Calculated properties

rhombohedral AuCoS2 [R-3m, No. 166]
functional: DFT (PBEsol)
elastic stiffness constant C33: 371.3 GPa
elastic stiffness constant C44: 26.30 GPa
ν (Hill average): 0.337
speed of sound (longitudinal, polycrystalline): 4.800 km s⁻¹
transverse sound velocity vt of the polycrystalline aggregate: 2.378 km s⁻¹
Debye temperature from elastic wave velocities: 313.7 K

cubic LuPd(111)/orthorhombic CaCl2(010) stack
functional: r2SCAN+rVV10
closest atomic contact across the interface: 2.60 Å
interface dipole potential: -0.555 eV

tetragonal Li4Ir2ZnGe [P-4m2, No. 115]
functional: HSE06 hybrid DFT
calculated VBM–CBM gap: 0.00 eV

Mg2AuGa [P21/m]
functional: r2SCAN meta-GGA
Au 5d partial density of states at the Fermi level per eV per Au atom: 0.065
Ga 4s partial density of states at the Fermi level per eV per Ga atom: 0.051
Ga 4p partial density of states at the Fermi level per eV per Ga atom: 0.66

rhombohedral Mn [R-3m, No. 166], +2% equibiaxial strain in (0001)
functional: HSE06 hybrid DFT
remark: doubtful: the cell may not be fully relaxed
D(E) averaged from about 0.2 eV below to about 0.2 eV above EF: 0.811 states/eV per atom
average vF: 3.812 10⁵ m/s
energy difference ΔE with respect to the unstrained lattice: 15.28 meV/atom
average in-plane normal stress (+ tensile, − compressive): 11.04 GPa

In2Mg [C2/m]
functional: PET-MAD-S 1.6 (machine-learned potential)
softest optical mode frequency at q = 0 (negative if unstable): 57.41 1/cm

hexagonal Li2Ba2AsBi [P-6m2, No. 187], keeping the Li2Ba2SbBi lattice
functional: mBJ
calculated smallest valence-to-conduction band gap at the same k-point: 1.286 eV

spinel Y2MgS4 [Fd-3m], Li on Mg's site, in the growth that favours it most
functional: r2SCAN with HSE06 band edges
remark: further charges may be stable
defect formation energy ΔHD,q (q = +3, EF = EV): 0.49 eV
defect formation energy ΔHD,q (q = +2, EF = EV): 1.19 eV
defect formation energy ΔHD,q (q = +1, EF = EV): 1.81 eV
defect formation energy ΔHD,q (q = -1, EF = EV): 1.75 eV

trigonal KBaVCl6 [P-31c, No. 163]
functional: r2SCAN+U+rVV10
average Bader volume of K: 21.5 Å3
average Bader volume of Ba: 28.8 Å3
average Bader volume of V: 9.3 Å3
average Bader volume of Cl: 33.6 Å3

orthorhombic SrMgPdZn2 [Imm2, No. 44]
functional: r2SCAN meta-GGA
average Bader charge of Sr: 1.37 e
average Bader charge of Mg: 1.42 e
average Bader charge of Pd: -1.53 e
average Bader charge of Zn: -0.63 e

Fr3MoF6 [Fm-3m]
functional: HSE06 hybrid DFT
largest unsigned sphere-projected magnetic moment among molybdenum sites: 1.74 Bohr magnetons

tetragonal Sc2MgIr4Al [P4/mmm, No. 123]
functional: r2SCAN meta-GGA
Al quadrupolar coupling constant CQ (absolute value): 0.167 MHz
max. NQR freq. (Al): 0.050 MHz

ScV2 [I4/mmm], (101) surface, 9.0 Å film
functional: DFT-LDA
remark: doubtful: it includes the strain energy of another functional's geometry
surface formation energy: 2.03 J m⁻²

tetragonal CaRhGeSi2 [I4mm, No. 107], keeping the SrRhGeSi2 lattice
functional: DFT (PBEsol)
intrinsic resistivity at 300 K: 37.0 micro-ohm cm

orthorhombic Mg2(BO3)F [Pnma, No. 62], boron-site vacancy
functional: r2SCAN with HSE06 band edges
(+1/+2) CTL above the VBM: 0.38 eV
(+1/+2) CTL below the CBM: 6.16 eV
(-1/+1) CTL above the VBM: 2.54 eV
(-1/+1) CTL below the CBM: 4.00 eV
(-2/-1) CTL above the VBM: 3.24 eV
(-2/-1) CTL below the CBM: 3.30 eV

tetragonal BaNaN [I4mm, No. 107]
functional: HSE06 hybrid DFT
calculated VBM–CBM gap: 0.97 eV